- La2B8O15 (space group P2/c), at 600 K: DFT-r2SCAN frequency ω at which the normalized cumulative κL of 100 nm grains reaches 50% 171 cm⁻¹, frequency ω at which the normalized cumulative κL of 100 nm grains reaches 90% 671 cm⁻¹
- InPdAgO4 (space group #74), at a temperature of 300 K: DFT-r2SCAN frequency ω at which the normalized cumulative κL of 100 nm grains reaches 50% 110 cm⁻¹, frequency ω at which the normalized cumulative κL of 100 nm grains reaches 90% 312 cm⁻¹
- Ba3Si4P6 (space group #11), at a temperature of 600 K: DFT-r2SCAN frequency ω at which the normalized cumulative κL of 100 nm grains reaches 50% 68 cm⁻¹, frequency ω at which the normalized cumulative κL of 100 nm grains reaches 90% 428 cm⁻¹
- VIn2Te4 (space group #164), at a temperature of 600 K: r2SCAN+rVV10 frequency ω at which the normalized cumulative κL of 100 nm grains reaches 50% 42 cm⁻¹, frequency ω at which the normalized cumulative κL of 100 nm grains reaches 90% 76 cm⁻¹
- BiGd6O12 (space group #148), at a temperature of 600 K: DFT-r2SCAN frequency ω at which the normalized cumulative κL of 100 nm grains reaches 50% 62 cm⁻¹, frequency ω at which the normalized cumulative κL of 100 nm grains reaches 90% 164 cm⁻¹
- sulvanite-type VCu3Se4, at a temperature of 300 K: DFT-r2SCAN frequency ω at which the normalized cumulative κL of 100 nm grains reaches 50% 48 cm⁻¹, frequency ω at which the normalized cumulative κL of 100 nm grains reaches 90% 82 cm⁻¹
- Sr2Cu2S3 (space group C2/m), at 300 K: DFT-r2SCAN frequency ω at which the normalized cumulative κL of 100 nm grains reaches 50% 57 cm⁻¹, frequency ω at which the normalized cumulative κL of 100 nm grains reaches 90% 114 cm⁻¹
- AgHgCl4 (space group P21/c), at 300 K: r2SCAN+rVV10 frequency ω at which the normalized cumulative κL of 100 nm grains reaches 50% 43 cm⁻¹, frequency ω at which the normalized cumulative κL of 100 nm grains reaches 90% 106 cm⁻¹
- FeCu2SiSe4 (space group #121), at a temperature of 300 K: DFT-r2SCAN frequency ω at which the normalized cumulative κL of 100 nm grains reaches 50% 48 cm⁻¹, frequency ω at which the normalized cumulative κL of 100 nm grains reaches 90% 109 cm⁻¹
- stillwellite-type BaBAsO5, at a temperature of 300 K: DFT-r2SCAN frequency ω at which the normalized cumulative κL of 100 nm grains reaches 90% 641 cm⁻¹
- TmSeO3Cl (space group #62), at a temperature of 300 K: DFT-r2SCAN frequency ω at which the normalized cumulative κL of 100 nm grains reaches 50% 48 cm⁻¹, frequency ω at which the normalized cumulative κL of 100 nm grains reaches 90% 170 cm⁻¹
- Sc2Ba2O5 (space group #46), at a temperature of 600 K: DFT-r2SCAN frequency ω at which the normalized cumulative κL of 100 nm grains reaches 50% 55 cm⁻¹, frequency ω at which the normalized cumulative κL of 100 nm grains reaches 90% 427 cm⁻¹
- ordered Mg0.5Zn0.5S (space group #156), at a temperature of 600 K: DFT-r2SCAN frequency ω at which the normalized cumulative κL of 100 nm grains reaches 50% 80 cm⁻¹, frequency ω at which the normalized cumulative κL of 100 nm grains reaches 90% 151 cm⁻¹
- NbMg2N3 (space group #15), at a temperature of 300 K: DFT-r2SCAN frequency ω at which the normalized cumulative κL of 100 nm grains reaches 50% 119 cm⁻¹, frequency ω at which the normalized cumulative κL of 100 nm grains reaches 90% 298 cm⁻¹
- MnGeTeO6 (space group #149), at a temperature of 600 K: r2SCAN+U frequency ω at which the normalized cumulative κL of 100 nm grains reaches 50% 96 cm⁻¹, frequency ω at which the normalized cumulative κL of 100 nm grains reaches 90% 328 cm⁻¹
- Al2SrAs2 (space group #166), at a temperature of 600 K: r2SCAN+rVV10 frequency ω at which the normalized cumulative κL of 100 nm grains reaches 50% 87 cm⁻¹, frequency ω at which the normalized cumulative κL of 100 nm grains reaches 90% 145 cm⁻¹